DFT results

1. Y2Se3 in Fddd, calculated at 300 K: r2SCAN+rVV10 50% quantile of the κL-weighted phonon frequency distribution 38 cm^-1, 90% quantile of the κL-weighted phonon frequency distribution 100 cm^-1
2. α-Rh2O3, calculated at 300 K: DFT (r2SCAN) 50% quantile of the κL-weighted phonon frequency distribution 102 cm^-1, 90% quantile of the κL-weighted phonon frequency distribution 224 cm^-1
3. Ti2Pt2AlSb in I-42d, calculated at 300 K: DFT (r2SCAN) 50% quantile of the κL-weighted phonon frequency distribution 51 cm^-1, 90% quantile of the κL-weighted phonon frequency distribution 103 cm^-1
4. Y4AgBiS8 in R3m, calculated at 600 K: r2SCAN+rVV10 50% quantile of the κL-weighted phonon frequency distribution 28 cm^-1, 90% quantile of the κL-weighted phonon frequency distribution 119 cm^-1
5. CuAl2Cr3Se8 in R3m, calculated at 300 K: DFT (r2SCAN) 50% quantile of the κL-weighted phonon frequency distribution 44 cm^-1, 90% quantile of the κL-weighted phonon frequency distribution 89 cm^-1
6. MgCdTe2 in Cm, at 300 K: r2SCAN+rVV10 50% quantile of the κL-weighted phonon frequency distribution 23 cm^-1, 90% quantile of the κL-weighted phonon frequency distribution 60 cm^-1
7. SrPt2O6 in P-31m, calculated at 600 K: DFT (r2SCAN) 50% quantile of the κL-weighted phonon frequency distribution 62 cm^-1, 90% quantile of the κL-weighted phonon frequency distribution 188 cm^-1
8. Na5TaO5 in C2/c, calculated at 300 K: DFT (r2SCAN) 50% quantile of the κL-weighted phonon frequency distribution 53 cm^-1, 90% quantile of the κL-weighted phonon frequency distribution 204 cm^-1
9. Ca12Be17O29 in F-43m, calculated at 600 K: DFT (r2SCAN) 50% quantile of the κL-weighted phonon frequency distribution 77 cm^-1, 90% quantile of the κL-weighted phonon frequency distribution 149 cm^-1
10. CsYZnSe3 in Cmcm, calculated at 300 K: r2SCAN+rVV10 50% quantile of the κL-weighted phonon frequency distribution 46 cm^-1, 90% quantile of the κL-weighted phonon frequency distribution 133 cm^-1
11. Co21Ga2B6 in Fm-3m, calculated at 600 K: DFT (r2SCAN) 50% quantile of the κL-weighted phonon frequency distribution 71 cm^-1, 90% quantile of the κL-weighted phonon frequency distribution 204 cm^-1
12. Sr2GaAlSe5 in Cmc21, calculated at 300 K: r2SCAN+rVV10 50% quantile of the κL-weighted phonon frequency distribution 44 cm^-1, 90% quantile of the κL-weighted phonon frequency distribution 131 cm^-1
13. BaAlGeF in P4/nmm, calculated at 600 K: DFT (r2SCAN) 50% quantile of the κL-weighted phonon frequency distribution 61 cm^-1, 90% quantile of the κL-weighted phonon frequency distribution 219 cm^-1
14. HgZnSe2 in Pna21, at 300 K: r2SCAN+rVV10 50% quantile of the κL-weighted phonon frequency distribution 24 cm^-1, 90% quantile of the κL-weighted phonon frequency distribution 96 cm^-1
15. Nb2Pd3Se8 in Pbam, calculated at 600 K: DFT (r2SCAN) 50% quantile of the κL-weighted phonon frequency distribution 39 cm^-1, 90% quantile of the κL-weighted phonon frequency distribution 98 cm^-1
16. Ta4Ir5Sb5 in I-4, calculated at 300 K: DFT (r2SCAN) 50% quantile of the κL-weighted phonon frequency distribution 49 cm^-1, 90% quantile of the κL-weighted phonon frequency distribution 111 cm^-1